Simulation summary

| compound | space group | theory | √⟨u_c²⟩ of Cd at 298 K [angstrom] | rms displacement of Cd perpendicular to c at 298 K [angstrom] | √⟨u_c²⟩ of Se at 298 K [angstrom] | rms displacement of Se perpendicular to c at 298 K [angstrom] | √⟨u_c²⟩ of S at 298 K [angstrom] | rms displacement of S perpendicular to c at 298 K [angstrom] |
|---|---|---|---|---|---|---|---|---|
| ordered CdSe0.2S0.8 | R3m, No. 160 | r²SCAN+rVV10 | 0.144 | 0.143 | 0.132 | 0.139 | 0.129 | 0.125 |